{"formula": "MgHg3Te4", "sg": "I-42m", "case": "holes", "xc": "r²SCAN+SOC", "remark": "The undoped crystal's own electrons and holes change the coefficient by 10 μV/K or more up to 10¹⁸ per cm³ at 300 K, up to 10¹⁹ at 600 K and up to 10¹⁹ at 900 K, and the second set's often at heavier doping and lower temperature too. Those values, of which some even have their sign reversed, hang on the gap, and on giving electrons and holes the same relaxation time. r2SCAN usually makes a gap too narrow. HSE06 gives these bands a gap of 0.54 eV", "maximum power factor divided by relaxation time at 300 K [×10¹⁰ W/(m K² s)]": 5.3, "maximum power factor divided by relaxation time at 600 K [×10¹⁰ W/(m K² s)]": 15, "maximum power factor divided by relaxation time at 900 K [×10¹⁰ W/(m K² s)]": 30}
{"formula": "tetragonal AlB2Co5Ta2", "sg": "No. 127", "xc": "DFT-r2SCAN", "per-atom electron population of the occupied B(2p) states": 2.8, "band center ε_2p − E_F of occupied B states [eV]": -4.69}
{"formula": "tetragonal CaInSn2", "sg": "No. 123", "xc": "DFT-r2SCAN", "⟨q_Bader⟩(Ca) [e]": 1.32, "⟨q_Bader⟩(In) [e]": -0.18, "⟨q_Bader⟩(Sn) [e]": -0.57}
{"formula": "C11H11CuNO7", "sg": "P-1", "xc": "r²SCAN+rVV10", "⟨V_Bader⟩(N) [Å3]": 13.0, "⟨V_Bader⟩(H) [Å3]": 3.7, "⟨V_Bader⟩(Cu) [Å3]": 9.9, "⟨V_Bader⟩(C) [Å3]": 8.8, "⟨V_Bader⟩(O) [Å3]": 17.2}
{"formula": "Mg2PN3", "sg": "Cmc21", "xc": "DFT-r2SCAN", "hole effective mass in the Fröhlich model [m₀]": 1.5, "electron effective mass in the Fröhlich model [m₀]": 0.40}
{"formula": "rhombohedral Ba4S5Sn", "sg": "No. 166", "xc": "G0W0 with spin-orbit coupling", "calculated electronic band gap [eV]": 2.36}
{"formula": "triclinic C13H16ClNOS", "sg": "No. 2", "xc": "r²SCAN+rVV10", "V/N [A^3/atom]": 9.5}
{"formula": "Bi3Te2Se", "sg": "P-3m1", "xc": "r²SCAN+rVV10", "per-atom electron population of the occupied Bi(6s) states": 1.9, "band center ε_6s − E_F of occupied Bi states [eV]": -11.08, "per-atom electron population of the occupied Bi(6p) states": 2.7, "per-atom electron population of the occupied Te(5s) states": 1.9, "band center ε_5s − E_F of occupied Te states [eV]": -11.38, "per-atom electron population of the occupied Te(5p) states": 4.3}
{"formula": "Rb3NaAg2As2", "sg": "Pm", "xc": "r²SCAN+rVV10", "per-atom electron population of the occupied As(4p) states": 4.5, "centroid of the occupied As 4p PDOS (E_VBM = 0) [eV]": -1.02}
{"formula": "Fd-3m Ge(100) on I-4 Hg2GeSe4(001)", "xc": "r²SCAN+rVV10", "work of separation [J/m2]": 0.773, "minimum interfacial distance [Å]": 2.35, "interface dipole potential step ΔV [eV]": -0.509}
{"formula": "monoclinic ZrO2", "sg": "P21/c", "case": "Ca on Zr's site next to Cl on O's site", "xc": "DFT-r2SCAN", "metastable (0/-1) defect level above the top of the valence band [eV]": 0.34}
{"formula": "monoclinic C15H16N2O5", "sg": "No. 4", "xc": "r²SCAN+rVV10", "energy offset between the first and second valence bands [eV]": 0.13}
{"formula": "SrGeN2", "sg": "I-42d", "xc": "DFT-HSE06", "calculated electronic band gap [eV]": 3.91}
{"formula": "tetragonal GeLaSc", "sg": "No. 129", "xc": "DFT-r2SCAN", "bulk modulus K [GPa]": 63}
{"formula": "tetragonal NbPt2Rh", "sg": "No. 123", "xc": "DFT-r2SCAN", "per-atom electron population of the occupied Nb(4d) states": 4.0, "band center ε_4d − E_F of occupied Nb states [eV]": -4.08, "per-atom electron population of the occupied Rh(4d) states": 8.3, "band center ε_4d − E_F of occupied Rh states [eV]": -3.23, "per-atom electron population of the occupied Pt(5d) states": 8.9, "band center ε_5d − E_F of occupied Pt states [eV]": -4.38}
{"formula": "trigonal Al6CoSi2", "sg": "No. 157", "case": "substitutional Ge impurity at the Si site (Ge_{Si}), site fraction 1/12", "xc": "PET-OMat-S (machine-learned potential)", "ΔE_sub [eV]": 0.00}